Simulation summary

compound; symmetry; case; method; remark; result
Sr2PdSb2; C2/m, #12; -; r²SCAN+rVV10; -; "per-atom electron population of the occupied Pd(4d) states 9.6; band center ε_4d − EF of occupied Pd states -3.08 eV; per-atom electron population of the occupied Sb(5s) states 1.7; band center ε_5s − EF of occupied Sb states -9.76 eV; per-atom electron population of the occupied Sb(5p) states 4.2; band center ε_5p − EF of occupied Sb states -2.88 eV"
LaY2Mg3Pt3; Amm2; -; r²SCAN; -; heat of formation -0.99 eV per atom
KTmSiS4; P21, #4; -; HSE06; 4f levels left out; calculated direct band gap 4.00 eV
ordered Ba0.5Ca0.5Si; Amm2, #38; -; r²SCAN; -; avg. Im ε_inter for λ from 800 to 2500 nm 8.9
Ag2B2SeS3; C2, #5; Se on the S site (Se_S), crystallographic site 2b, atomic coordinates (0, 0.3, 0.5); r²SCAN with HSE06 band edges; -; "number of unpaired spins in charge state 0 0.00; number of unpaired spins in charge state -1 1"
Pm-3m YPt3(100) on I4/m Ba2CaWO6(001); -; -; r²SCAN+rVV10; -; "d_min (film–substrate) 2.37 angstrom; interfacial dipole shift 0.97 eV"
CsCeCuS3; Cmcm; at 600 K; r²SCAN+rVV10; -; "phonon thermal conductivity 1.1 W m⁻¹ K⁻¹; lattice thermal conductivity κ_pure of isotopically pure material 1.1 W m⁻¹ K⁻¹; lattice thermal conductivity including grain-boundary scattering (100 nm grains) 0.97 W m⁻¹ K⁻¹; thermal diffusivity of the lattice 0.72 mm²/s; volumetric heat capacity at constant volume 1.55 MJ/(m³ K); Cv-weighted anharmonic phonon linewidth as % of frequency 5.8"
ZrTa2; Fd-3m; -; r²SCAN; -; "absorptive part of the interband relative permittivity at 0.5 eV 83; absorptive part of the interband relative permittivity at 0.75 eV 27; absorptive part of the interband relative permittivity at 1 eV 32; absorptive part of the interband relative permittivity at 1.25 eV 32; absorptive part of the interband relative permittivity at 1.5 eV 26; absorptive part of the interband relative permittivity at 2 eV 25"
BaRhPdSb2; P4/nmm; -; r²SCAN; -; "reflectivity at 450 nm 37 %; reflectivity at 550 nm 41 %; reflectivity at 633 nm 49 %; reflectivity at 650 nm 50 %"
CaAu2Bi; Fm-3m, #225; -; r²SCAN; metallic, and in good metals electrons carry most of the heat; "B/G 6.87; longitudinal wave velocity 2.72 km s⁻¹; sound velocity vT (shear mode) 0.95 km s⁻¹; mean acoustic wave velocity 1.08 km s⁻¹; Debye temperature θD 113 K; minimal lattice thermal conductivity (k_min) 0.32 W m⁻¹ K⁻¹"
CuAu6Zn; P4/mmm; -; r²SCAN; -; "unscreened Drude ħω_p 7.49 eV; quasi-static Q_LSPR (−ε1/ε2) at 633 nm 3.0; solar-weighted absorptance of an optically thick sample 22 %; fraction of daylight transmitted by a 10-nm-thick film 55 %; width of the photon-energy range with hyperbolic dispersion 0.00 eV; avg. Im ε_inter for λ from 800 to 2500 nm 26"
Na2BaNpBr8; P2/m, #10; -; r²SCAN+rVV10; -; magnitude of the Np spin magnetic moment with spin-orbit coupling 2.82 Bohr magnetons
paraelectric BaAl2O4; -; -; r²SCAN; -; "elastic stiffness C11 147 GPa; elastic stiffness C12 66.8 GPa; elastic stiffness C13 50.4 GPa; elastic stiffness C33 224 GPa; elastic stiffness C44 28.1 GPa"
Pb8Zr5Ti3O24; Pm, #6; -; r²SCAN; -; "per-atom electron population of the occupied Ti(3d) states 2.0; Ti 3d-band center vs. VBM (occupied states) -3.27 eV; per-atom electron population of the occupied O(2p) states 4.9; O 2p-band center vs. VBM (occupied states) -2.41 eV"
SrThN2; R-3m, #166; -; r²SCANh; -; magnetic moment per atom 0.00 μB/atom
LaCoNiAs2; I-4m2, #119; -; MACE-MPA-0 (machine-learned potential); without LO-TO splitting; top zone-centre optical mode 231 cm⁻¹
LiSi2N3; Cmc21, #36; -; r²SCAN; -; "Vzz(Li) -0.125 ×10²¹ V/m²; asymmetry parameter of the electric field gradient at Li 0.98; Li quadrupolar coupling constant CQ (absolute value) 0.121 MHz; max. NQR freq. (Li) 0.070 MHz; Vzz(Si) -3.25 ×10²¹ V/m²; asymmetry parameter of the electric field gradient at Si 0.11"
Al2InGaPSb3; Amm2, #38; -; HISS+SOC; -; atomic volume 27.8 A^3/atom
AgTeBr4; Cccm, #66; -; r²SCAN+rVV10; -; "4d-projected local density of states at the Fermi level per eV per silver atom 0.045; 5s-projected local density of states at the Fermi level per eV per tellurium atom 0.020; 5p-projected local density of states at the Fermi level per eV per tellurium atom 0.44; 4p-projected local density of states at the Fermi level per eV per bromine atom 0.094"
Cu2Al2Te3S; C2, #5; negative charge carriers (e⁻); HSE06 + SOC; -; "Seebeck coefficient at 900 K and a carrier concentration of 1e+18 cm⁻³ -518 uV/K; Seebeck coefficient at 900 K and a carrier concentration of 1e+19 cm⁻³ -328 uV/K; Seebeck coefficient at 900 K and a carrier concentration of 1e+20 cm⁻³ -190 uV/K; Seebeck coefficient at 900 K and a carrier concentration of 1e+21 cm⁻³ -103 uV/K"
Sc3Zr5N8; R-3m; -; r²SCAN; -; intrinsic resistivity at 300 K 16.0 uOhm cm
La2PtAl6Ge4; R-3m, #166; -; r²SCAN; -; "elastic stiffness C11 157 GPa; elastic stiffness C12 47.0 GPa; elastic stiffness C13 49.9 GPa; elastic stiffness C33 151 GPa; elastic stiffness C44 46.4 GPa; elastic stiffness C14 12.6 GPa"
C14H19CrNO2S2; P-1, #2; -; r²SCAN+rVV10; -; "convex hull distance ΔE_hull 192 meV atom⁻¹; E_coh per atom 4.61 eV per atom; calculated density 1.59 g/cm³"
SrCrSnAs2; Pbcm, #57; -; r²SCAN; -; atomic volume 24.0 A^3/atom